DFT results

Formula	Symmetry	Case	Functional	Remark	Result
BaAu2Ga2	P4/nmm	-	DFT (r2SCAN)	-	density of states at the Fermi level with spin-orbit coupling 0.51 per eV per atom
orthorhombic V-Rh-Ir compound V2RhIr	Cmmm, #65	-	DFT (r2SCAN)	The state that began with all its spins parallel has lost its moments, and lies 8.2 meV per spin above this order in r2SCAN, which is far less than parallel spins do in the model. So its spins don't follow the model, and none of these values can be relied on	MFA critical temperature T_c 146 K; energy width of the spin-wave spectrum 233 meV
hexagonal strontium platinum oxide SrPtO3	P63mc, #186	-	DFT (r2SCAN)	-	atomic volume 14.5 Å^3/atom
CH2ClI	Pna21	+1% biaxial strain in the (001) plane	HSE06+D3(BJ)	-	calculated band gap 4.73 eV